Simulation summary

- SrRh2GeP (I4mm): BEEF-vdW (remark: doubtful: it relaxed to a cell whose proportions differ from the given one's by over 8%) volume of the conventional unit cell 196.0 Å³, number of atoms in the cell 10
- CeNiBC (P4/nmm): r2SCAN volume of the conventional unit cell (8 atoms) 100.2 Å³
- ordered Sn$_{0.125}$Si$_{0.375}$Ge$_{0.5}$ (P$\bar{4}$3m, #215): LDA volume of the conventional unit cell 179.6 Å³, number of atoms in the cell 8
- GaInO$_3$ (R$\bar{3}$, #148): LDA volume of the conventional unit cell (hexagonal axes) 330.2 Å³, number of formula units Z 6
- InAlO3 (Cm): PBEsol volume of the conventional unit cell (Z = 4) 222.2 Å³
- chalcopyrite CGSe: r²SCAN+D3(BJ) volume of the conventional unit cell (Z = 4) 345.0 Å³, volume per atom 21.56 Å³
- ZnRh2O4 (Fd-3m): PBEsol volume of the conventional unit cell 612.1 Å³, number of formula units Z 8, volume per atom 10.93 Å³
- AlIr$_6$Zn$_5$ (Immm, #71): PBEsol volume of the conventional unit cell 320.9 Å³, number of formula units Z 2
- Cd$_2$Mg$_2$Se$_3$Te (Cm, #8): PET-MAD-S 1.6 (machine-learned potential) volume of the conventional unit cell 466.2 Å³, number of formula units Z 2, volume per atom 29.14 Å³
- Ru2GaGe (P4/mmm): r2SCAN volume of the conventional unit cell (Z = 1) 54.00 Å³
- AuTa$_3$ (P4/mmm, #123): SevenNet-0 (machine-learned potential) (remark: doubtful: it relaxed to a cell whose proportions differ from the given one's by over 8%) volume of the conventional unit cell (4 atoms) 72.75 Å³
- SnBeF$_4$ (P4/n, #85): r²SCAN+rVV10 volume of the conventional unit cell 152.2 Å³, number of atoms in the cell 12